Q: What does PET-OMat-S (machine-learned potential) give for rhombohedral InBNAs in R3m, #160?
A: The lowest zone-center optical phonon frequency (negative if imaginary) is 49.38 cm⁻¹.

Q: What does PBEsol give for wurtzite GaN in P6_3mc, #186 ((0001)-plane biaxial strain: +0.75%)?
A: The lowest zone-center optical phonon frequency (negative if imaginary) is 137.0 cm⁻¹, the average κ_L at 300 K is 209.5 W/m-K, the in-plane (⊥ c) lattice thermal conductivity at 300 K is 207.9 W/m-K, the κ_L along the c axis at 300 K is 212.6 W/m-K and the average lattice thermal conductivity of the isotopically pure crystal at 300 K is 284.6 W/m-K.
Experiment gives GaN (P63mc) a thermal conductivity of 2 W/(cm K) (single crystal, 1e+18 carriers per cm³, in the basal plane, 298 K, n-type, laser flash). Experiment gives unstrained GaN (P63mc) a thermal conductivity of 200 W/(m K) (along c). Experiment gives unstrained GaN (wurtzite, P63mc) a thermal conductivity of 2.3 W/(cm K) (298 K).

Task: estimate the PBEsol result for tetragonal In2BAs2Sb in I-4m2, #119.
Answer: lowest zone-center optical phonon frequency (negative if imaginary) 32.00 cm⁻¹

Q: What does PBEsol give for antifluorite Rb2S in Fm-3m?
A: The lowest zone-center optical phonon frequency (negative if imaginary) is 82.85 cm⁻¹, the average κ_L at 300 K is 2.628 W/m-K and the average lattice thermal conductivity of the isotopically pure crystal at 300 K is 2.644 W/m-K.

Q: What does PET-MAD-S 1.6 (machine-learned potential) give for Heusler LiPd2Ge in Fm-3m (-2% uniaxial strain along [001])?
A: The lowest zone-center optical phonon frequency (negative if imaginary) is 112.0 cm⁻¹.

Q: What does PBEsol give for LaAlO3 in P-6m2?
A: The lowest zone-center optical phonon frequency (negative if imaginary) is 119.9 cm⁻¹.

Q: What does MACE-MPA-0 (machine-learned potential) give for tetragonal Ru-Ag-Cu compound RuAgCu2 in P4/mmm, #123?
A: The lowest zone-center optical phonon frequency (negative if imaginary) is -48.92 cm⁻¹.

Task: estimate the PBEsol result for γ-Mg2SiO4 ((001)-plane biaxial strain: +0.8%).
Answer: lowest zone-center optical phonon frequency (negative if imaginary) 191.6 cm⁻¹, average κ_L at 300 K 27.79 W/m-K, in-plane (⊥ c) lattice thermal conductivity at 300 K 27.17 W/m-K, κ_L along the c axis at 300 K 29.02 W/m-K and average lattice thermal conductivity of the isotopically pure crystal at 300 K 28.54 W/m-K
In the lab, unstrained Mg2SiO4 (forsterite, Pnma) shows a thermal conductivity of 5.12 W/(m K), a thermal conductivity of 3 W/(m K) (ceramic, approximate typical value) and a thermal conductivity of 0.034 W/(cm K) (ceramic).

Q: What does MEAM (force field) give for rocksalt NbC in Fm-3m, #225 (+1.2% axial strain in the [110] direction)?
A: The lowest zone-center optical phonon frequency (negative if imaginary) is 515.3 cm⁻¹.

Q: What does PET-OMAD-S (machine-learned potential) give for TiNi2Sn in Fm-3m (at 4 GPa)?
A: The lowest zone-center optical phonon frequency (negative if imaginary) is 128.8 cm⁻¹.

Task: estimate the EAM (force field) result for TaWCo6 in P-6m2.
Answer: lowest zone-center optical phonon frequency (negative if imaginary) 41.40 cm⁻¹

Q: What does PET-MAD-S 1.6 (machine-learned potential) give for tetragonal rubidium calcium zinc fluoride (Rb2CaZnF6) in P4/mmm, #123?
A: The lowest zone-center optical phonon frequency (negative if imaginary) is 72.05 cm⁻¹.

Task: estimate the PBEsol result for tetragonal AlB2N3 in I-4m2, #119 ((100)-plane biaxial strain: -0.5%).
Answer: lowest zone-center optical phonon frequency (negative if imaginary) 330.6 cm⁻¹, average κ_L at 300 K 197.4 W/m-K, in-plane (⊥ c) lattice thermal conductivity at 300 K 228.2 W/m-K and average lattice thermal conductivity of the isotopically pure crystal at 300 K 210.9 W/m-K

Q: What does r²SCAN give for α-Hf?
A: The lowest zone-center optical phonon frequency (negative if imaginary) is 87.64 cm⁻¹.

Task: estimate the r²SCAN result for rhombohedral tungsten molybdenum silicide (WMoSi) in R3m, #160.
Answer: lowest zone-center optical phonon frequency (negative if imaginary) 47.35 cm⁻¹

Q: What does PBEsol give for tetragonal Ti-Ir-Al compound TiIrAl in I4mm, #107?
A: The lowest zone-center optical phonon frequency (negative if imaginary) is 185.7 cm⁻¹, the phonon-induced electrical resistivity parallel to the basal plane at 300 K is 55.19 μΩ·cm, the ρ_ph(300 K) along c is 35.28 μΩ·cm, the total EPC strength λ is 0.467 and the electron mean free path at 300 K is 3.902 nm.